Computed values

crystal	space group	functional	remark	total spin moment per formula unit [μB]
cubic RbCuNiF6	F-43m	DFT-r2SCAN	-	0.00
trigonal BaAlBO4	P31c	DFT-r2SCAN	-	0.00
tetragonal LaVZn2	P4/mmm	DFT-r2SCAN	not the ground state	2.56
B1 lead monosulfide	-	r2SCAN+rVV10	-	0.00